Calculated properties

At the GGA-PBEsol level, Mo (space group I4/mmm) shows a volume of the conventional unit cell of 31.31 Å³ and a number of atoms in the cell of 2.

According to r2SCAN meta-GGA, cadmium titanium oxide (Cd₆TiO₈) (space group No. 225) has a cell volume V (60 atoms) of 804.8 Å³.

According to GGA-PBEsol, Ga₅P₂As₂Sb (space group No. 5) has a unit cell volume of 451.8 Å³ and a number of formula units Z of 2.

At the r2SCAN meta-GGA level, scandium hafnium selenide (ScHf₄Se₈) (space group No. 166) shows a volume of the unit cell (hexagonal axes, Z = 3) of 923.1 Å³.

According to PBE+D3(BJ), InAlTe3 (space group Cm) has a unit cell volume (Z = 2) of 288.2 Å³ and a volume per atom of 28.82 Å³.

According to r2SCAN+rVV10, potassium dysprosium protactinium sulfide (K₃Dy₃PaS₈) (space group No. 166) has a unit cell volume (hexagonal axes) of 1229 Å³ and a number of atoms in the cell of 45.

At the r2SCAN+rVV10 level, LaCuTeSe (space group No. 14) shows a unit-cell volume of 395.8 Å³, a number of formula units Z of 4 and a volume per atom of 24.74 Å³.

According to r2SCAN meta-GGA, niobium selenide (Nb₂Se₅) (space group No. 43) (remark: doubtful: this method may have relaxed the cell to another structure than the given one) has a unit cell volume (Z = 8) of 1995 Å³ and a volume per atom of 35.62 Å³.

At the GGA-PBEsol level, intermetallic FeCo₆Pd (space group No. 156) shows a cell volume (8 atoms) of 89.08 Å³ and a volume per atom of 11.14 Å³.

At the r2SCAN+rVV10 level, AgCd2GaSe2S2 (space group Cm) shows a cell volume (16 atoms) of 394.2 Å³.

At the PET-OMAD-S (machine-learned potential) level, ordered In₀.₄Ga₀.₄Al₀.₂Sb (space group No. 119) shows a unit cell volume of 619.4 Å³ and a number of atoms in the cell of 20.

At the PW91 level, CoNi2Si6 (space group Immm) shows a volume of the unit cell (Z = 2) of 236.7 Å³ and a volume per atom of 13.15 Å³.

According to r2SCAN meta-GGA, intermetallic Hf₃Co (space group No. 223) has a unit-cell volume (8 atoms) of 147.2 Å³ and a volume per atom of 18.40 Å³.

According to r2SCAN+D3(BJ), AuC2N3 (space group Cmcm) has a volume of the conventional unit cell of 326.8 Å³ and a number of atoms in the cell of 24.

According to r2SCAN+rVV10, Bi2BeB2O7 (space group P-421m) has a conventional cell volume of 249.6 Å³ and a number of formula units Z of 2.

According to PET-OMat-S (machine-learned potential), ruthenium palladium silicide (RuPdSi₂) (space group No. 123) has a volume of the unit cell of 53.97 Å³ and a number of atoms in the cell of 4.

According to r2SCAN meta-GGA, Cu2CdSnS3Se (space group P1) has a volume of the unit cell of 176.0 Å³, a number of atoms in the cell of 8 and a volume per atom of 22.00 Å³.

According to GGA-PBEsol, Y₃PdNiCuAl₃ (space group No. 174) has a volume of the unit cell (9 atoms) of 166.8 Å³ and a volume per atom of 18.54 Å³.

At the r2SCAN meta-GGA level, CuInF6 (space group P312) shows a unit-cell volume of 96.96 Å³, a number of atoms in the cell of 8 and a volume per atom of 12.12 Å³.

At the vdW-DF-cx level, niobium tungsten sulfide (NbWS₄) (space group No. 187) shows a conventional cell volume (6 atoms) of 109.9 Å³.

According to r2SCAN meta-GGA, manganese titanium vanadium sulfide (MnTiVS₄) (space group No. 8) has a conventional cell volume of 247.2 Å³, a number of formula units Z of 2 and a volume per atom of 17.66 Å³.

At the r2SCAN meta-GGA level, intermetallic MnNi₅Al₄ (space group No. 123) shows a unit cell volume (10 atoms) of 118.7 Å³ and a volume per atom of 11.87 Å³.

At the revPBE0 level, Mg5S4Se (space group R3m) shows a unit cell volume (hexagonal axes) of 714.1 Å³ and a number of formula units Z of 3.

At the GGA-PBEsol level, NiSi₃P₄ (space group No. 121) shows a volume of the unit cell (16 atoms) of 276.0 Å³.

At the MACE-MPA-0+D3(BJ) (machine-learned potential) level, rubidium tantalum sulfide (RbTaS₃) (space group No. 38) shows a unit-cell volume of 231.6 Å³, a number of atoms in the cell of 10 and a volume per atom of 23.16 Å³.

According to r2SCAN meta-GGA, TaPd9In2 (space group P4/mmm) has a volume of the unit cell of 188.6 Å³, a number of atoms in the cell of 12 and a volume per atom of 15.72 Å³.

According to PET-OMat-S (machine-learned potential), PdIrSi (space group P-62m) has a unit cell volume of 130.1 Å³ and a number of atoms in the cell of 9.

According to MACE-MPA-0 (machine-learned potential), Pd3O8 (space group R-3) has a volume of the unit cell (hexagonal axes) of 392.4 Å³ and a number of formula units Z of 3.

According to HSE06 hybrid DFT, zinc selenide (ZnSe) (space group No. 136) has a cell volume (Z = 4) of 195.0 Å³ and a volume per atom of 24.38 Å³.

At the EAM (force field) level, Co21NiPt2 (space group Immm) shows a unit cell volume of 544.8 Å³ and a number of atoms in the cell of 48.

At the HSE06+D3(BJ) level, C9H8INO2S (space group P-1) shows a cell volume (44 atoms) of 531.3 Å³ and a volume per atom of 12.07 Å³.

At the r2SCAN+SOC level, Pt5SnSb (space group P4/mmm) shows a cell volume V (7 atoms) of 123.1 Å³.